When tetragonal CrNa₂KO₄(100) surface (space group I4̄2m) (slab thickness = 14.4 Å) is calculated with r2SCAN+rVV10, the magnetization M is 0.1 Bohr magnetons per atom.

We ran r²SCAN on NaTlRuF6 (space group P312) and found that its magnetization M is 0.2 Bohr magnetons per atom.

When orthorhombic VTa₃ (space group Pnnm) is calculated with r²SCAN (remark: the magnetic order is undecided), the magnetization M is 0.0 Bohr magnetons per atom.

We ran r²SCAN on AgGaTeS (space group Pna21) and found that its magnetization M is 0.0 Bohr magnetons per atom.

When tetragonal IrMnTi₄ (space group P4/mmm) is calculated with r²SCAN, the magnetization M is 0.0 Bohr magnetons per atom.

We ran GAM on the (010) face of monoclinic Fe₂P₂O₇ (ferrous pyrophosphate) (space group P2₁/c) (slab thickness = 9.8 Å) and found that its magnetization M is 0.7 Bohr magnetons per atom.

When tetragonal Co₄MoTi₅ (space group P4/mmm) is calculated with r²SCAN, the magnetization M is 0.3 Bohr magnetons per atom.

When Rh2Pt9Au (space group P4/mmm) is calculated with r²SCAN, the magnetization M is 0.5 Bohr magnetons per atom.

When Sc5S4Cl2 (space group P-3m1) is calculated with r²SCAN, the magnetization M is 0.0 Bohr magnetons per atom.

When tetragonal Pt₉MnTa₂ (space group P4/mmm) is calculated with r2SCAN+SOC, the magnetization M is 0.4 Bohr magnetons per atom.

When orthorhombic U₂MnN₃ (space group Immm) is calculated with r²SCAN, the magnetization M is 0.3 Bohr magnetons per atom.

When monoclinic U₂AgK₂Se₆ (space group C2/m) is calculated with r2SCAN+rVV10, the magnetization M is 0.3 Bohr magnetons per atom.

When monoclinic VMnSiO₅ (space group Cc) is calculated with HSE06, the magnetization M is 0.0 Bohr magnetons per atom.

When AcSnO (space group P4/nmm) is calculated with rev-vdW-DF2, the magnetization M is 0.0 Bohr magnetons per atom.

When orthorhombic Pt₄CrV (space group Pmmm) is calculated with PBEsol+SOC, the magnetization M is 0.2 Bohr magnetons per atom.

When La2Mg4CoRh (space group Amm2) is calculated with r²SCAN, the magnetization M is 0.2 Bohr magnetons per atom.

We ran r2SCAN+rVV10 on RbCeMnSe3 (space group Cmcm) and found that its magnetization M is 0.0 Bohr magnetons per atom.

When orthorhombic Zn₈PdCo₂ (space group Immm) is calculated with r²SCAN, the magnetization M is 0.0 Bohr magnetons per atom.

We ran r²SCAN on cubic ZnRhCrTi (space group F4̄3m) and found that its magnetization M is 0.8 Bohr magnetons per atom.

We ran r²SCAN on orthorhombic CuSr₂F₆ (space group Cmce) and found that its magnetization M is 0.1 Bohr magnetons per atom.

We ran r²SCAN on triclinic Nb₂GaO₅ (space group P1̄) (remark: the magnetic order is undecided) and found that its magnetization M is 0.1 Bohr magnetons per atom.

We ran r2SCAN+U on cubic Ni₇CaO₁₂ (space group Im3̄) and found that its magnetization M is 0.3 Bohr magnetons per atom.

We ran r²SCAN on tetragonal FeMnCaGe₂ (space group P4/nmm) and found that its magnetization M is 0.0 Bohr magnetons per atom.

We ran r2SCAN+rVV10 on orthorhombic UEuTe₄ (space group Imm2) and found that its magnetization M is 0.0 Bohr magnetons per atom.

When Na2AuCoO4 (space group Cm) (-0.75% biaxial strain in the (100) plane) is calculated with WC, the magnetization M is 0.0 Bohr magnetons per atom.

When rhombohedral Sb₃Se₄ (space group R3̄m) is calculated with r2SCAN+D4, the magnetization M is 0.0 Bohr magnetons per atom.

We ran r²SCAN on Eu5Cr2O12 (space group C2/m) and found that its magnetization M is 1.7 Bohr magnetons per atom.

We ran r²SCAN on hexagonal In₄SrBa (space group P6̄m2) and found that its magnetization M is 0.0 Bohr magnetons per atom.

We ran r²SCAN on PbRu(PO4)2 (space group C2/m) and found that its magnetization M is 0.0 Bohr magnetons per atom.

We ran r²SCAN on MgMoO4 (space group Cmcm) and found that its magnetization M is 0.0 Bohr magnetons per atom.

We ran r²SCAN on Ta3Be2GaC (space group P3m1) and found that its magnetization M is 0.0 Bohr magnetons per atom.

When monoclinic SnAuLa₂ (space group P2₁/m) is calculated with r²SCAN, the magnetization M is 0.2 Bohr magnetons per atom.